DFT results

Q: What does PBE+D3 give for ordered AlSb0.25As0.75 (P-43m)?
A: The conventional cell volume is 198.5 Å³, the number of atoms in the cell is 8 and the volume per atom is 24.82 Å³.

Q: What does GGA-PBE give for BeCuSe3Zn (C2221)?
A: The unit cell volume (Z = 4) is 490.8 Å³.

Task: estimate the PET-OMat-S (machine-learned potential) result for NbPd10V (C2/m).
Answer: unit-cell volume (Z = 2) 366.1 Å³

Task: estimate the r²SCAN+U result for Sr7Mn4O15 (P21/c).
Answer: volume of the unit cell 681.2 Å³, number of formula units Z 2 and volume per atom 13.10 Å³

Q: What does PET-OMAD-S (machine-learned potential) give for Cl2Cs2GeI2 (I4/mmm)?
A: The unit cell volume (Z = 2) is 522.5 Å³.

Task: estimate the r²SCAN result for BMgNi (P6222).
Answer: unit cell volume (Z = 6) 200.7 Å³

Q: What does SevenNet-l3i5 (machine-learned potential) give for CdHfO3 (C2/m)?
A: The cell volume V (20 atoms) is 283.6 Å³ and the volume per atom is 14.18 Å³.

Task: estimate the PET-OMAD-S (machine-learned potential) result for AlAs3Ga2 (I-4m2).
Answer: conventional cell volume 273.6 Å³ and number of atoms in the cell 12

Q: What does SCAN+rVV10 give for CCa2La4NSn2 (I4/mmm)?
A: The unit cell volume is 523.6 Å³ and the number of formula units Z is 2.

Task: estimate the r²SCAN result for C2NTh3 (P-3m1).
Answer: cell volume V 112.9 Å³ and number of formula units Z 1

Q: What does r²SCAN+rVV10 give for NbSi4Ti (F222)?
A: The volume of the unit cell is 341.0 Å³ and the number of atoms in the cell is 24.

Q: What does GGA-PBEsol give for Al2Ga3P4Sb (R3m)?
A: The volume of the conventional unit cell (hexagonal axes) is 653.2 Å³ and the number of formula units Z is 3.

Task: estimate the r²SCAN result for Ca2AuN (Cmcm).
Answer: unit cell volume (Z = 4) 316.2 Å³ and volume per atom 19.77 Å³

Q: What does r²SCAN give for B2Ce (P6/mmm)?
A: The conventional cell volume is 37.02 Å³, the number of atoms in the cell is 3 and the volume per atom is 12.34 Å³.

Q: What does r²SCAN give for Ag3S2SbTe2 (C2)?
A: The unit cell volume is 450.8 Å³ and the number of atoms in the cell is 16.

Q: What does SevenNet-l3i5 (machine-learned potential) give for CoRu (R-3m)?
A: The conventional cell volume (hexagonal axes, 6 atoms) is 74.98 Å³.

Task: estimate the optB88-vdW result for AlB2GaO7Sr (R3).
Answer: cell volume (hexagonal axes, Z = 3) 523.5 Å³ and volume per atom 14.54 Å³

Task: estimate the r²SCAN result for Ag3BaO8P2 (C2/m).
Answer: unit-cell volume (Z = 2) 380.8 Å³ and volume per atom 13.60 Å³

Q: What does PET-MAD-S 1.6 (machine-learned potential) give for ordered Hf0.5Ti0.5O2 (I41md)?
A: The unit cell volume is 275.4 Å³, the number of atoms in the cell is 24 and the volume per atom is 11.47 Å³.

Task: estimate the r²SCAN result for Ga13Tb4 (P4/mmm).
Answer: volume of the unit cell (Z = 1) 326.7 Å³ and volume per atom 19.22 Å³

Task: estimate the r²SCAN result for BaF11Nb2 (Ibam).
Answer: cell volume (Z = 4) 944.7 Å³

Q: What does GGA-PBEsol give for AgLuSe3Sr (Cmcm)?
A: The unit cell volume (24 atoms) is 576.5 Å³.

Task: estimate the HSE result for AsO4Sb (P21/m).
Answer: unit cell volume 195.7 Å³, number of atoms in the cell 12 and volume per atom 16.31 Å³

Q: What does GGA-PBEsol give for AlBN2 (Cm)?
A: The unit cell volume (16 atoms) is 138.3 Å³ and the volume per atom is 8.641 Å³.